Computed values

| Compound | Symmetry | Theory | Elastic stiffness c13 [GPa] | Elastic stiffness c33 [GPa] | Elastic stiffness c44 [GPa] | Maximum spin magnetic moment on a single atom [Bohr magnetons] | νH | Polycrystalline longitudinal sound velocity [km/s] |
|---|---|---|---|---|---|---|---|---|
| Fe2NNiZn | #123 | SOGGA | 123.9 | 376.4 | 87.94 | 1.821 | 0.288 | 6.465 |